First-principles data

Within r²SCAN with HSE06 band edges, an In_i center in InMg2PN4 (space group Pmn2_1) (μi fixed by the host's decomposition phases) (remark: further charges may be stable) is found to have a ΔEf(q = +1) with the Fermi energy at the VBM of 4.87 eV. Within r²SCAN+rVV10 with HSE06 band edges, N on Se's site in AgMg2AlSe4 (space group I-42m) (in the growth that favours it most) (remark: further charges may be stable) is found to have a ΔEf(q = 0) with the Fermi energy at the VBM of 3.27 eV and a ΔEf(q = -1) with the Fermi energy at the VBM of 4.01 eV. Within r²SCAN with HSE06 band edges, Mg on La's site in La2O2(SO4) (space group C2/c) (in the growth that favours it most) is found to have a ΔEf(q = +2) with the Fermi energy at the VBM of 0.28 eV, a ΔEf(q = +1) with the Fermi energy at the VBM of 1.23 eV, a ΔEf(q = 0) with the Fermi energy at the VBM of 2.93 eV and a ΔEf(q = -1) with the Fermi energy at the VBM of 3.93 eV. Within r²SCAN with HSE06 band edges, a N_Te center in CuLaTeS (space group P2_1/c) (growth conditions most conducive to defect formation) is found to have a ΔEf(q = +1) with the Fermi energy at the VBM of 4.11 eV, a ΔEf(q = 0) with the Fermi energy at the VBM of 3.66 eV and a ΔEf(q = -1) with the Fermi energy at the VBM of 3.68 eV. Cl on O's site in SrCaO2 (space group I41/amd) (in the growth that favours it most) was studied in r²SCAN with HSE06 band edges (remark: further charges may be stable), where its ΔEf(q = +1) with the Fermi energy at the VBM equals -2.26 eV and its ΔEf(q = 0) with the Fermi energy at the VBM equals 2.74 eV. A substitutional magnesium impurity at the samarium site in rhombohedral SmOF (under the most favorable growth conditions for the defect) was studied in r²SCAN with HSE06 band edges (remark: further charges may be stable), where its ΔEf(q = 0) with the Fermi energy at the VBM equals 2.48 eV and its ΔEf(q = -1) with the Fermi energy at the VBM equals 3.90 eV. Within r²SCAN with HSE06 band edges, Cl on O's site in Sr2Al6O11 (space group Pnnm) (site 4g at 0.06 0.3 0, in the growth that favours it most) (remark: further charges may be stable) is found to have a ΔEf(q = +1) with the Fermi energy at the VBM of -1.37 eV, a ΔEf(q = 0) with the Fermi energy at the VBM of 3.58 eV and a ΔEf(q = -1) with the Fermi energy at the VBM of 8.45 eV. A Li_Zn center in cubic zinc telluride (growth conditions most conducive to defect formation) was studied in r²SCAN+rVV10 with HSE06 band edges, where its ΔEf(q = 0) with the Fermi energy at the VBM equals 0.90 eV and its ΔEf(q = -1) with the Fermi energy at the VBM equals 0.97 eV. A V_Br center in C14H14BrNO5 (space group P2_1) (μi fixed by the host's decomposition phases) was studied in r²SCAN+rVV10 with HSE06 band edges, where its ΔEf(q = 0) with the Fermi energy at the VBM equals 1.38 eV. Within r²SCAN with HSE06 band edges, a V_P center in cubic magnesium phosphide (Wyckoff position 8a at (0, 0, 0), chemical potentials most favourable to the defect) is found to have a ΔEf(q = +3) with the Fermi energy at the VBM of -1.20 eV, a ΔEf(q = +2) with the Fermi energy at the VBM of -0.73 eV, a ΔEf(q = +1) with the Fermi energy at the VBM of -0.01 eV, a ΔEf(q = 0) with the Fermi energy at the VBM of 2.15 eV and a ΔEf(q = -1) with the Fermi energy at the VBM of 4.68 eV. Within r²SCAN with HSE06 band edges, a Hf_Mg center in ordered Mg0.125Zn0.875Se (space group F-43m) (growth conditions most conducive to defect formation) (remark: further charges may be stable) is found to have a ΔEf(q = +2) with the Fermi energy at the VBM of -1.44 eV and a ΔEf(q = +1) with the Fermi energy at the VBM of 0.28 eV. Within r²SCAN+rVV10 with HSE06 band edges, a F_Te center in In3CuP2Te2 (space group P-4m2) (growth conditions most conducive to defect formation) is found to have a ΔEf(q = +1) with the Fermi energy at the VBM of 0.96 eV, a ΔEf(q = -1) with the Fermi energy at the VBM of 2.25 eV and a ΔEf(q = -2) with the Fermi energy at the VBM of 3.96 eV. Within r²SCAN with HSE06 band edges, a V_Ga center in GaCa6N5 (space group P6_3/mcm) (growth conditions most conducive to defect formation) is found to have a ΔEf(q = +3) with the Fermi energy at the VBM of -0.79 eV, a ΔEf(q = +2) with the Fermi energy at the VBM of 0.38 eV and a ΔEf(q = 0) with the Fermi energy at the VBM of 3.20 eV. Within r²SCAN+rVV10 with HSE06 band edges, a Te_Sb center in Al2Ca5Sb6 (space group Pbam) (Wyckoff position 4h (0.16, 0.09, 0.5), at the chemical potential limit most favourable to the defect) (remark: further charges may be stable) is found to have a ΔEf(q = +1) with the Fermi energy at the VBM of 0.44 eV and a ΔEf(q = -1) with the Fermi energy at the VBM of 1.80 eV. Within r²SCAN+rVV10 with HSE06 band edges, a F_Se center in BeCd3Se4 (space group P-43m) (growth conditions most conducive to defect formation) is found to have a ΔEf(q = +1) with the Fermi energy at the VBM of 0.52 eV, a ΔEf(q = 0) with the Fermi energy at the VBM of 2.07 eV and a ΔEf(q = -1) with the Fermi energy at the VBM of 3.00 eV. A Mg_Lu center in Ti4Lu2O11 (space group C2/c) (growth conditions most conducive to defect formation) was studied in r²SCAN with HSE06 band edges (remark: further charges may be stable), where its ΔEf(q = +1) with the Fermi energy at the VBM equals 1.36 eV and its ΔEf(q = -1) with the Fermi energy at the VBM equals 3.20 eV. Within r²SCAN+rVV10 with HSE06 band edges, an I_Te center in ordered Sr0.25Ca0.75Te (space group Cmmm) (4i site, fractional coordinates 0, 0.25, 0, growth regime where this defect forms most readily) is found to have a ΔEf(q = +1) with the Fermi energy at the VBM of -2.14 eV and a ΔEf(q = 0) with the Fermi energy at the VBM of 0.13 eV. In on Cd's site in HgCd3Te4 (space group I-42m) (site 2b at 0 0 0.5, in the growth that favours it most) was studied in r²SCAN+rVV10 with HSE06 band edges, where its ΔEf(q = +1) with the Fermi energy at the VBM equals -0.58 eV and its ΔEf(q = 0) with the Fermi energy at the VBM equals 0.56 eV. A F_i center in 2H-tungsten disulfide (growth conditions most conducive to defect formation) was studied in r²SCAN+rVV10 with HSE06 band edges, where its ΔEf(q = +1) with the Fermi energy at the VBM equals 2.68 eV, its ΔEf(q = 0) with the Fermi energy at the VBM equals 2.54 eV and its ΔEf(q = -1) with the Fermi energy at the VBM equals 2.63 eV. Within r²SCAN with HSE06 band edges, a V_P center in BeSiAsP (space group I2_12_12_1) (growth conditions most conducive to defect formation) is found to have a ΔEf(q = +1) with the Fermi energy at the VBM of 1.78 eV, a ΔEf(q = 0) with the Fermi energy at the VBM of 2.63 eV and a ΔEf(q = -1) with the Fermi energy at the VBM of 4.07 eV. B on O's site in monoclinic ZrO2 (space group P21/c) (site 4e at 0.43 0.17 0.66, in the growth that favours it most) was studied in r²SCAN with HSE06 band edges (remark: further charges may be stable), where its ΔEf(q = +3) with the Fermi energy at the VBM equals -6.75 eV, its ΔEf(q = +2) with the Fermi energy at the VBM equals -3.02 eV, its ΔEf(q = +1) with the Fermi energy at the VBM equals 0.46 eV, its ΔEf(q = 0) with the Fermi energy at the VBM equals 4.76 eV, its ΔEf(q = -1) with the Fermi energy at the VBM equals 9.11 eV and its ΔEf(q = -2) with the Fermi energy at the VBM equals 13.81 eV. Within r²SCAN+rVV10 with HSE06 band edges, a V_S center in P-copper(I) tetrathiomolybdate (growth conditions most conducive to defect formation) is found to have a ΔEf(q = +1) with the Fermi energy at the VBM of 2.24 eV, a ΔEf(q = 0) with the Fermi energy at the VBM of 2.69 eV and a ΔEf(q = -1) with the Fermi energy at the VBM of 4.80 eV. Within r²SCAN+rVV10 with HSE06 band edges, a N_Se center in Sr2Ge2Se5 (space group P2_1/c) (site 4e, (x, y, z) = (0.1, 0.09, 0.94), μ limit with the lowest defect E_form) is found to have a ΔEf(q = +1) with the Fermi energy at the VBM of 2.49 eV, a ΔEf(q = 0) with the Fermi energy at the VBM of 2.87 eV and a ΔEf(q = -1) with the Fermi energy at the VBM of 3.33 eV. A V_Cu center in CdCu2SiTe2S2 (space group Fmm2) (growth conditions most conducive to defect formation) was studied in r²SCAN with HSE06 band edges, where its ΔEf(q = 0) with the Fermi energy at the VBM equals 0.59 eV and its ΔEf(q = -1) with the Fermi energy at the VBM equals 0.64 eV. Within r²SCAN with HSE06 band edges, a La_Ti center in TiLa2O5 (space group Pnma) (growth conditions most conducive to defect formation) is found to have a ΔEf(q = +2) with the Fermi energy at the VBM of 1.17 eV and a ΔEf(q = -1) with the Fermi energy at the VBM of 3.25 eV. A Ge_As center in SbAs3Se6 (space group P2_1/m) (site 2e, (x, y, z) = (0.91, 0.25, 0.15), μ limit with the lowest defect E_form) was studied in r²SCAN+rVV10 with HSE06 band edges, where its ΔEf(q = +1) with the Fermi energy at the VBM equals 0.94 eV, its ΔEf(q = 0) with the Fermi energy at the VBM equals 0.71 eV and its ΔEf(q = -1) with the Fermi energy at the VBM equals 0.75 eV. Within r²SCAN with HSE06 band edges, a Ge_Al center in Al2GeSe (space group I-42d) (growth conditions most conducive to defect formation) is found to have a ΔEf(q = +1) with the Fermi energy at the VBM of 0.32 eV and a ΔEf(q = -1) with the Fermi energy at the VBM of 3.18 eV. Pr on Y's site in Sr2YTaO6 (space group P21/c) (in the growth that favours it most) was studied in r²SCAN with HSE06 band edges (remark: further charges may be stable), where its ΔEf(q = 0) with the Fermi energy at the VBM equals 0.19 eV. Within r²SCAN with HSE06 band edges, an Al_Sn center in kesterite SnBeCu2Se4 (growth conditions most conducive to defect formation) is found to have a ΔEf(q = 0) with the Fermi energy at the VBM of 0.71 eV and a ΔEf(q = -1) with the Fermi energy at the VBM of 0.77 eV. Within r²SCAN+rVV10 with HSE06 band edges, a Si_Ga center in GaInCuAgTe4 (space group I-4) (growth conditions most conducive to defect formation) is found to have a ΔEf(q = +1) with the Fermi energy at the VBM of 0.04 eV, a ΔEf(q = 0) with the Fermi energy at the VBM of 1.14 eV and a ΔEf(q = -1) with the Fermi energy at the VBM of 2.28 eV. A V_Cd center in Cd2MgSe2S (space group Cmc2_1) (growth conditions most conducive to defect formation) was studied in r²SCAN+rVV10 with HSE06 band edges, where its ΔEf(q = +4) with the Fermi energy at the VBM equals 2.06 eV, its ΔEf(q = +3) with the Fermi energy at the VBM equals 1.34 eV, its ΔEf(q = +2) with the Fermi energy at the VBM equals 1.09 eV, its ΔEf(q = +1) with the Fermi energy at the VBM equals 2.11 eV, its ΔEf(q = 0) with the Fermi energy at the VBM equals 2.58 eV and its ΔEf(q = -1) with the Fermi energy at the VBM equals 3.13 eV. An O_i center in ordered Cd0.75Zn0.25O (space group Pmn2_1) (growth conditions most conducive to defect formation) was studied in r²SCAN with HSE06 band edges, where its ΔEf(q = +1) with the Fermi energy at the VBM equals 1.83 eV, its ΔEf(q = 0) with the Fermi energy at the VBM equals 2.61 eV, its ΔEf(q = -1) with the Fermi energy at the VBM equals 4.08 eV and its ΔEf(q = -2) with the Fermi energy at the VBM equals 5.77 eV.